We ran r²SCAN on Pd7SbP2 (space group No. 139) and found that its ωp is 4.38 eV, its r.m.s. Fermi speed is 4.97 ×10⁵ m/s, its product of electrical resistivity ρ and carrier mean free path λ is 13.6 ×10⁻¹⁶ Ω m², its smallest intraband plasma frequency is 2.20 eV, its ωp,max is 5.13 eV and its ρλ product along the best axis is 9.84 ×10⁻¹⁶ Ω m².